Formula & Symmetry & Functional & Remark & Result \\
\hline
Rb2YNpS4 & P2/m & r²SCAN+rVV10 & - & net magnetic moment per formula unit 0.00 μB \\
gamma-diindium trisulfide & P$\bar{3}$m1, No. 164 & r²SCAN+rVV10 & - & magnetic moment per formula unit 0.00 μB \\
MgInSbTe & Pmn21 & r²SCAN+rVV10 & - & magnetic moment 0.00 μB per formula unit \\
Ba$_{2}$TiMnO$_{6}$ & P4/mmm, No. 123 & AM05 & not the ground state & total spin moment 3.0 μB per formula unit \\
La3InO6 & Ia-3 & r2SCAN & - & magnetic moment 0.00 μB/formula unit \\
Ag$_{3}$TcBr$_{6}$Cl$_{2}$ & C2/m, No. 12 & r²SCAN+rVV10 & - & net moment 0.00 μB/formula unit \\
Tm$_{2}$AlSi$_{2}$ & Immm, No. 71 & r2SCAN & 4f moments left out & net magnetic moment per formula unit 0.00 μB \\
SrLuCuFeO$_{5}$ & P4mm, No. 99 & r²SCAN+U & - & magnetic moment per formula unit 0.00 μB \\
Fe6 Ge6 U1 & P6/mmm & rVV10 & another spin order may be lower & magnetic moment 11.62 μB per formula unit \\
Tl$_{3}$Mn$_{2}$I$_{8}$ & C2/m, No. 12 & r²SCAN+U+rVV10 & - & net magnetic moment 9.17 μB/formula unit \\
TlPb$_{2}$Se$_{3}$ & P$\bar{3}$m1, No. 164 & r²SCAN+rVV10 & - & total magnetic moment 0.00 μB/formula unit \\
SnNbTe$_{6}$ & C2/m, No. 12 & r²SCAN+rVV10 & - & magnetic moment 0.00 μB per formula unit \\
Nb$_{3}$Au & Pm$\bar{3}$n, No. 223 & r2SCAN & - & net magnetic moment 0.7 μB/formula unit \\
MgSn & P4/mmm & PBEsol & - & magnetic moment 0.00 μB per formula unit \\
SrCaAl$_{4}$As$_{4}$ & P$\bar{3}$m1, No. 164 & r²SCAN+rVV10 & - & total spin moment 0.00 μB per formula unit \\
LaMn2 & Fd-3m & LDA & not the ground state & magnetic moment per formula unit 3.04 μB \\
SrCrMoO$_{6}$ & Cm, No. 8 & r²SCAN-L & another spin order may be lower & total spin moment per formula unit 2.00 μB \\
NpCuSbO & P4/nmm, No. 129 & PBEsol & another spin order may be lower & magnetic moment per formula unit 3.32 μB \\
CrMnRhSi & F$\bar{4}$3m, No. 216 & r2SCAN & - & net moment per formula unit 1.99 μB \\
In$_{2}$CuCrS$_{4}$ & Amm2, No. 38 & PBEsol+SOC & another spin order may be lower & magnetic moment 4.70 μB/formula unit \\
Bi2O2(SO3) & P1 & r²SCAN+rVV10 & - & magnetic moment 0.00 μB per formula unit \\
LiBe2BO4 & I-4 & r2SCAN & - & net magnetic moment 0.00 μB/formula unit \\
Ca2MnBr6 & R-3 & LDA & another spin order may be lower & magnetic moment per formula unit 5.00 μB \\
MnNi$_{5}$Al & P4/mmm, No. 123 & LDA & not the ground state & net moment per formula unit 0.00 μB \\